First-principles data

Q: What does r2SCAN+rVV10 give for Se4 Te2 W3 in P3m1?
A: The density is 9.04 g/cm³.

Q: What does r2SCAN+U give for CrV5O12 in C2?
A: The mean Bader basin volume (Cr) is 8.2 Å³, the mean Bader basin volume (V) is 7.7 Å³ and the mean Bader basin volume (O) is 15.3 Å³.

Q: What does SevenNet-0 (machine-learned potential) give for V_Si[0] (site 2 of 6) in Si3 Sn1 in P1 (Sn-rich environment, 32 atoms per supercell)?
A: The formation energy is 0.83 eV.

Task: estimate the DFT-PBEsol result for F6 Sn1 Sr1 in P312.
Answer: volume 17.3 Å³/atom

Task: estimate the DFT (r2SCAN) result for Ir8 La3 Sn1 in R3m.
Answer: electrons per atom (filled shells, La 5d) 2.3, band centre from the Fermi level (filled shells, La 5d) -3.03 eV, electrons per atom (filled shells, La 4f) 0.3, band centre from the Fermi level (filled shells, La 4f) -1.84 eV, electrons per atom (filled shells, Ir 5d) 7.9 and band centre from the Fermi level (filled shells, Ir 5d) -2.62 eV

Task: estimate the r2SCAN with spin–orbit coupling result for p-type conduction in Ga2 Sn1 Te1 in I-42d (remark: The undoped crystal's own electrons and holes change the coefficient by 10 μV/K or more up to 10¹⁹ per cm³ at 600 K and up to 10¹⁹ at 900 K, and the second set's often at heavier doping and lower temperature too. Those values, of which some even have their sign reversed, hang on the gap, and on giving electrons and holes the same relaxation time. r2SCAN usually makes a gap too narrow. HSE06 gives these bands a gap of 0.56 eV).
Answer: Seebeck coefficient at 600 K (doping 1e+18 per cm³) 55 μV/K, Seebeck coefficient at 600 K (doping 1e+19 per cm³) 308 μV/K, Seebeck coefficient at 600 K (doping 1e+20 per cm³) 154 μV/K and Seebeck coefficient at 600 K (doping 1e+21 per cm³) 66 μV/K

Q: What does DFT (r2SCAN) give for Al2 Co15 Y2 in R-3m?
A: The field gradient Vzz (Y) is 3.24 ×10²¹ V/m², the field gradient's asymmetry (Y) is 0.00, the field gradient Vzz (Al) is 0.68 ×10²¹ V/m², the field gradient's asymmetry (Al) is 0.00, the quadrupole coupling size (Al) is 2.40 MHz and the highest NQR line (Al) is 0.721 MHz.

Q: What does DFT (r2SCAN) give for a (103)-oriented N2 Te1 Th2 surface in I4/mmm (top layer N, then Th2Te)?
A: The surface energy is 0.88 J/m2.

Task: estimate the r2SCAN+rVV10 result for Ba2CuAgP2 in P-6m2.
Answer: interband onset 1.16 eV, sunlight absorbed by an opaque piece 63 %, daylight through a 10 nm film 29 %, width of hyperbolic range 0.00 eV and mean interband ε2 from 800 to 2500 nm 0.96

Task: estimate the DFT (r2SCAN) result for Pb4SSe2Te in R3m (remark: doubtful).
Answer: mean electron effective mass 0.16 m_e

Q: What does r2SCAN+rVV10 give for LiTl2HgCl5 in Cmc21?
A: The band centre from the valence band top (filled shells, Cl 3p) is -2.27 eV.

Q: What does r2SCAN with HSE06 band edges give for V_Se in Li2 Se4 Sn1 Zn1 in Pc (Wyckoff site 2a, x = 0.87, y = 0.35, z = 0.75) (remark: further charges may be stable)?
A: The transition level above valence band (+2/+1) is 0.57 eV, the transition level below conduction band (+2/+1) is 2.00 eV, the transition level above valence band (+1/0) is 0.77 eV and the transition level below conduction band (+1/0) is 1.80 eV.